{"formula": "MnTi4S8", "sg": "C2/m, monoclinic", "xc": "r2SCAN", "elastic constant (C46) [GPa]": -7.6}
{"formula": "Cd0.629Mg0.371Se", "sg": "F-43m", "case": "random alloy", "xc": "HSE06", "computed band gap with spin-orbit coupling [eV]": 2.11, "computed gap bowing [eV]": 0.39}
{"formula": "CuPdNi2Ge2", "sg": "P4mm, tetragonal", "xc": "MS1", "volume [Å³/atom]": 13.1}
{"formula": "BiTa2O6F", "sg": "Imma, orthorhombic", "xc": "r2SCAN", "energy above hull [meV/atom]": 75, "cohesive energy [eV/atom]": 6.31, "density [g/cm³]": 7.97, "formation energy with spin-orbit coupling [eV/atom]": -2.634}